DFT results

Formula, Space group, Case, Method, Result
tetragonal Al4IrNi2Pt, I4mm, "+3% strain along [110], no Poisson relaxation", DFT-HSE06, density of states within about 0.2 eV of the Fermi level 0.290 states/eV per atom
orthorhombic Ir2Ta3Zr3, Pmm2, -, DFT-HSE06, density of states within about 0.2 eV of the Fermi level 0.584 states/eV per atom
orthorhombic AlMo3Nb3Ni, Pmm2, -, HISS, density of states within about 0.2 eV of the Fermi level 0.814 states/eV per atom
orthorhombic AlCu6Ti, Pmm2, -, r2SCAN-L, density of states within about 0.2 eV of the Fermi level 0.463 states/eV per atom
rhombohedral AlAsGaN, R3m, -, BEEF-vdW, density of states within about 0.2 eV of the Fermi level 0.127 states/eV per atom
SrTa2Pt2, I4/mmm, -, MS1, density of states within about 0.2 eV of the Fermi level 0.644 states/eV per atom
Ga2AlN2Sb, Imm2, -, DFT-r2SCAN, density of states within about 0.2 eV of the Fermi level 0.180 states/eV per atom
211 MAX phase AlCTi2, -, -1% uniaxial strain parallel to [0001], DFT-r2SCAN, "density of states within about 0.2 eV of the Fermi level 0.320 states/eV per atom; energy relative to the unstrained cell 1.197 meV/atom; uniaxial stress, positive in tension -2.795 GPa"
cubic Fe3Ni, Pm-3n, -, AM05, density of states within about 0.2 eV of the Fermi level 1.198 states/eV per atom; spin polarisation near the Fermi level -53.32 %; largest spin moment on one atom 2.504 μB
V2W2Mo3, C2/m, -, LDA (VWN), density of states within about 0.2 eV of the Fermi level 0.517 states/eV per atom
BaPd5, P6/mmm, -, DFT-PBEsol, density of states within about 0.2 eV of the Fermi level 0.937 states/eV per atom
hexagonal MoSb2Ti6, P-62m, -, TM, density of states within about 0.2 eV of the Fermi level 0.931 states/eV per atom